Computed values

* B12LiMg2Nb3 (P6/mmm, no. 191): r2SCAN G 159 GPa, E 373 GPa
* Bi2Ge4Se7 (R-3m, no. 166): r2SCAN+D4 G 18 GPa, E 45 GPa
* Al3La6Zn (P21/m, no. 11): r2SCAN G 15.0 GPa, E 39.8 GPa, Poisson ratio (ν) 0.33, ρ 5.66 g/cm^3, bulk modulus 38.6 GPa, universal elastic anisotropy (AU) 3.9
* N3S2SeY6 (C2/m, no. 12): r2SCAN G 81.3 GPa, E 200 GPa, Poisson ratio (ν) 0.23, ρ 5.49 g/cm^3, bulk modulus 122 GPa, universal elastic anisotropy (AU) 0.24
* La5SSb4 (Immm, no. 71): r2SCAN+rVV10 G 35.2 GPa, E 88.5 GPa, Poisson ratio (ν) 0.26, ρ 6.12 g/cm^3, bulk modulus 61.1 GPa, universal elastic anisotropy (AU) 1.5
* Ru2Sb3Te (Pm, no. 6): r2SCAN G 78.0 GPa, E 191 GPa, Poisson ratio (ν) 0.23, ρ 8.72 g/cm^3, bulk modulus 112 GPa, universal elastic anisotropy (AU) 0.70
* Co3S8Zn (P63/mmc, no. 194): r2SCAN G 41 GPa, E 108 GPa
* Ir3O7 (C2/c, no. 15): r2SCAN G 100 GPa, E 260 GPa
* CrCu2Se4 (P-42m, no. 111): r2SCAN+rVV10 G 15.8 GPa, E 40.3 GPa, Poisson ratio (ν) 0.27, ρ 5.27 g/cm^3, bulk modulus 26.3 GPa, universal elastic anisotropy (AU) 2.5
* MnCoB (Pmma): r2SCAN G 158 GPa, E 388 GPa
* GeO (Pca21, no. 29): r2SCAN+rVV10 G 20.9 GPa, E 48.5 GPa, Poisson ratio (ν) 0.16, ρ 4.67 g/cm^3, bulk modulus 21.5 GPa, universal elastic anisotropy (AU) 3.2
* Ba3Sn3Zn (C2/m, no. 12): r2SCAN G 20.1 GPa, E 49.9 GPa, Poisson ratio (ν) 0.24, ρ 5.61 g/cm^3, bulk modulus 32.4 GPa, universal elastic anisotropy (AU) 0.39
* ClEuF (P4/nmm, no. 129): r2SCAN G 28.0 GPa, E 71.9 GPa, Poisson ratio (ν) 0.29, ρ 5.88 g/cm^3, bulk modulus 56.0 GPa, universal elastic anisotropy (AU) 0.20
* ordered Cd0.25Zn0.75Te (P-43m, no. 215): r2SCAN+rVV10 G 21.0 GPa, E 55.3 GPa, Poisson ratio (ν) 0.31, ρ 5.73 g/cm^3, bulk modulus 49.4 GPa, universal elastic anisotropy (AU) 0.70
* AlTi (Cmcm, no. 63): r2SCAN G 65.4 GPa, E 166 GPa, Poisson ratio (ν) 0.27, ρ 3.80 g/cm^3, bulk modulus 122 GPa, universal elastic anisotropy (AU) 1.2; vs observed: AlTi (P4/mmm): Young's modulus 176 GPa, density 3.8 g/cm³ (stoichiometric binary); AlTi (γ, P4/mmm): shear modulus 75.7 GPa (298 K), Poisson's ratio 0.238, bulk modulus 111 GPa
* B6Co20Si3 (Fm-3m, no. 225): r2SCAN G 109 GPa, E 284 GPa
* AlCu3Ge4Sr2 (P-4m2, no. 115): r2SCAN G 43.2 GPa, E 109 GPa, Poisson ratio (ν) 0.27, ρ 6.02 g/cm^3, bulk modulus 77.9 GPa, universal elastic anisotropy (AU) 0.28
* YMn2BC (Cm): r2SCAN G 104 GPa, E 249 GPa, Poisson ratio (ν) 0.20, ρ 5.99 g/cm^3, bulk modulus 137 GPa, universal elastic anisotropy (AU) 0.31
* GeSe5Y5 (C2/m, no. 12): r2SCAN+rVV10 G 44.2 GPa, E 109 GPa, Poisson ratio (ν) 0.23, ρ 5.29 g/cm^3, bulk modulus 66.8 GPa, universal elastic anisotropy (AU) 0.80
* I2S2Ta (C2/m, no. 12): r2SCAN G 9 GPa, E 23 GPa
* CdHg2MgSe4 (I-42m, no. 121): r2SCAN G 15 GPa, E 40 GPa
* La2O5Se2Zr2 (I4/mmm, no. 139): r2SCAN G 50.6 GPa, E 132 GPa, Poisson ratio (ν) 0.30, ρ 5.60 g/cm^3, bulk modulus 110 GPa, universal elastic anisotropy (AU) 0.87
* LuN3W (Pnma, no. 62): r2SCAN G 156 GPa, E 392 GPa
* FeGaAl (I4mm): r2SCAN G 98 GPa, E 231 GPa